DFT results

rock salt SrS (space group Fm-3m) by DFT (r2SCAN) => cell volume V 221.2 Å³, number of formula units Z 4, volume per atom 27.65 Å³
tetragonal Cu1 In3 S2 Sb2 (space group P-4m2) by PBEsol+D3(BJ) => cell volume V 208.2 Å³, number of atoms in the cell 8, volume per atom 26.03 Å³
rhombohedral Ba1 Se5 Ti2 (space group R3m) by DFT (r2SCAN) => conventional cell volume (hexagonal axes, 96 atoms) 2414 Å³
cubic Al1 Co1 Mn1 Os1 (space group F-43m) by DFT (r2SCAN) => unit cell volume (Z = 4) 202.9 Å³
tetragonal Cs1 I4 Tl1 (space group I-4) by DFT (PBE) => conventional cell volume 664.0 Å³, number of atoms in the cell 12
monoclinic Ge1 Mn1 Na2 O4 (space group Pc) by r2SCAN+U => unit cell volume (16 atoms) 221.8 Å³
tetragonal Cl5 Re3 S2 (space group I-4) by DFT (PBE) => unit cell volume 1408 Å³, number of atoms in the cell 40, volume per atom 35.21 Å³
trigonal Cd4 Se3 Te1 (space group P3m1) by r2SCAN+D3(BJ)-ATM => unit cell volume 240.0 Å³, number of formula units Z 1
rhombohedral C5 Nb2 W1 Zr2 (space group R-3m) by PET-OMAD-S (machine-learned potential) => conventional cell volume (hexagonal axes, 60 atoms) 686.2 Å³
monoclinic As1 O10 P4 Ta1 (space group Pc) by DFT (r2SCAN) => cell volume 459.7 Å³, number of atoms in the cell 32
K2SrTa2O7 (space group I4/mmm) by DFT (PBEsol) => unit cell volume 342.1 Å³, number of formula units Z 2, volume per atom 14.25 Å³
tetragonal Al2 B1 Ga1 N4 (space group I-42m) by AM05 => cell volume V 150.7 Å³, number of formula units Z 2
rhombohedral Pd3 Zn1 (space group R-3m) by DFT (r2SCAN) => cell volume V (hexagonal axes, Z = 3) 174.2 Å³
trigonal Au1 Ni1 Pd1 Sn1 (space group P3m1) by SCAN+rVV10 => unit cell volume 70.23 Å³, number of atoms in the cell 4, volume per atom 17.56 Å³
BaAu2 (space group P6/mmm) by optB88-vdW => cell volume 85.12 Å³, number of formula units Z 1, volume per atom 28.37 Å³
monoclinic Cd1 Hg1 Se2 Te2 Zn2 (space group Pm) by Stillinger-Weber (force field) => volume of the unit cell 223.8 Å³, number of formula units Z 1
orthorhombic Co1 Si1 Ta1 (space group Pnma) by r2SCAN+rVV10 => cell volume V 155.4 Å³, number of formula units Z 4, volume per atom 12.95 Å³
rhombohedral LaAlO3 (space group R-3c) by SG4 => volume of the conventional unit cell (hexagonal axes) 322.5 Å³, number of formula units Z 6
monoclinic Na3 Nd1 S6 Sm2 (space group C2/m) by DFT (r2SCAN) => volume of the conventional unit cell 575.3 Å³, number of atoms in the cell 24
tetragonal Cd2 Cs1 P2 Rb1 (space group P4mm) by rev-vdW-DF2 => cell volume V 174.4 Å³, number of formula units Z 1, volume per atom 29.07 Å³
In2Ga2Se3Te (space group Fmm2) by DFT (PBEsol) => conventional cell volume (32 atoms) 818.4 Å³
monoclinic Hf1 Pt1 S4 (space group P2/m) by r2SCAN+rVV10 => cell volume V (6 atoms) 123.6 Å³
orthorhombic Cr1 V3 W2 (space group Cmmm) by DFT (r2SCAN) => volume of the unit cell 167.5 Å³, number of atoms in the cell 12
tetragonal Al1 Au2 Ga1 Sr1 (space group I-4m2) by DFT (PBEsol) => unit-cell volume 210.8 Å³, number of formula units Z 2, volume per atom 21.08 Å³
monoclinic Lu1 Rb2 Sb1 Te4 (space group P2/m) by PET-MAD-S 1.6 (machine-learned potential) => cell volume (8 atoms) 294.9 Å³
monoclinic Cd1 Cl1 H1 (space group P21/c) by DFT (r2SCAN) => unit-cell volume (12 atoms) 251.2 Å³
VNi (space group P4/mmm) by hybrid DFT (HSE06) => unit cell volume (Z = 1) 22.94 Å³
tetragonal Nd1 Ni2 Sn2 (space group P4/nmm) by DFT (r2SCAN) => cell volume (10 atoms) 197.4 Å³
monoclinic Ag7 Al3 (space group C2/m) by PET-MAD-S 1.6 (machine-learned potential) => volume of the conventional unit cell 331.4 Å³, number of atoms in the cell 20, volume per atom 16.57 Å³
Hf6NiGe2 (space group P-62m) by PET-OMAD-S (machine-learned potential) => unit-cell volume 167.1 Å³, number of formula units Z 1
tetragonal Ba1 O6 Sr1 Ti2 (space group P4/mmm) by DFT (PBEsol) => cell volume 122.4 Å³, number of atoms in the cell 10, volume per atom 12.24 Å³
Na2SnGeCl6 (space group R3) by r2SCAN+rVV10 => volume of the conventional unit cell (hexagonal axes) 849.9 Å³, number of atoms in the cell 30